Calculated properties

Bi4Ta2O11 [P-1, no. 2], hole trapped by its own lattice distortion by r²SCAN → trapping energy 0.60 eV, level above valence band 1.36 eV, distortion energy 0.76 eV, hopping barrier 0.16 eV
Bi2Al4O9 [Pbam, no. 55], self-trapped electron polaron by r²SCAN → trapping energy 0.15 eV, level below conduction band 1.18 eV, distortion energy 1.03 eV